## CoNb3S6 (space group P6322)
r2SCAN meta-GGA results
shear modulus: 62.1 GPa
Young's modulus: 150 GPa
Poisson ratio: 0.21
density: 5.04 g/cm³
hydrostatic bulk modulus: 82.6 GPa
universal anisotropy index: 0.34
lab value: density 5.14 g/cm³ (X-ray)

## Ta6MoFe (space group I4/mmm)
r2SCAN meta-GGA results
shear modulus: 82.1 GPa
Young's modulus: 217 GPa
Poisson ratio: 0.32
density: 15.3 g/cm³
hydrostatic bulk modulus: 207 GPa
universal anisotropy index: 0.05

## CoTmCsS3 (space group Cmcm, #63)
r2SCAN+rVV10 results
shear modulus: 23 GPa
Young's modulus: 57 GPa

## Ru4MgY5 (space group P4/mmm, #123)
r2SCAN meta-GGA results
shear modulus: 39.5 GPa
Young's modulus: 102 GPa
Poisson ratio: 0.29
density: 6.79 g/cm³
hydrostatic bulk modulus: 78.0 GPa
universal anisotropy index: 0.47

## V3Sb4 (space group C2/m, #12)
r2SCAN meta-GGA results
shear modulus: 54.7 GPa
Young's modulus: 133 GPa
Poisson ratio: 0.22
density: 7.13 g/cm³
hydrostatic bulk modulus: 77.9 GPa
universal anisotropy index: 0.48

## Au2SbP2 (space group C2/m, #12)
r2SCAN meta-GGA results
shear modulus: 33.1 GPa
Young's modulus: 87.7 GPa
Poisson ratio: 0.32
density: 8.91 g/cm³
hydrostatic bulk modulus: 81.8 GPa
universal anisotropy index: 1.8

## olivine Cd2GeO4
r2SCAN meta-GGA results
shear modulus: 38 GPa
Young's modulus: 104 GPa

## ZnSc4 (space group I4/mmm, #139)
r2SCAN meta-GGA results
shear modulus: 37.3 GPa
Young's modulus: 93.4 GPa
Poisson ratio: 0.25
density: 3.59 g/cm³
hydrostatic bulk modulus: 63.0 GPa
universal anisotropy index: 1.4